Task: estimate the DFT (r2SCAN) result for Zn3HgS4 (P-43m).
Answer: density 5.181 g/cm³, mean distance to the nearest neighbour 2.370 Å, lattice constant a 5.521 Å and mean distance from the Hg site to its 4 nearest neighbours 2.530 Å

Task: estimate the DFT (r2SCAN) result for W4TiHfN2 (P4mm) (1 + 1 superlattice).
Answer: density 15.29 g/cm³, mean distance to the nearest neighbour 2.280 Å, lattice constant a 3.144 Å, lattice constant c 10.87 Å, mean distance from Hf to its 5 nearest neighbours 2.227 Å and mean distance from Ti to its 5 nearest neighbours 2.222 Å

Task: estimate the DFT (r2SCAN) result for CoV2Hf (Pmn2_1).
Answer: density 9.68 g/cm³, cohesive energy 5.26 eV/atom and states at Fermi level 0.758 per eV per atom

Q: What does DFT (r2SCAN) give for Sn2LiK4N3 (P2_1)?
A: The density is 2.71 g/cm³, the energy above competing phases is 43 meV/atom and the cohesive energy is 2.84 eV/atom.

Q: What does r2SCAN+rVV10 give for OsTb3Cl3 (P2_1/m)?
A: The density is 6.85 g/cm³, the energy above competing phases is 56 meV/atom and the states at Fermi level is 0.28 per eV per atom.

Q: What does r2SCAN+rVV10 give for CdCsTe2 (P2_1/c)?
A: The density is 5.28 g/cm³, the energy above competing phases is 191 meV/atom, the cohesive energy is 2.44 eV/atom and the states at Fermi level is 0.22 per eV per atom.

Task: estimate the DFT (r2SCAN) result for Na3BI6 (C2/m).
Answer: density 3.59 g/cm³ and cohesive energy 2.60 eV/atom

Q: What does DFT (r2SCAN) give for Mo8Nb12Sc2Pd7Se8S32 (R3m)?
A: The density is 5.62 g/cm³, the energy above competing phases is 52 meV/atom, the cohesive energy is 5.03 eV/atom and the states at Fermi level is 0.28 per eV per atom.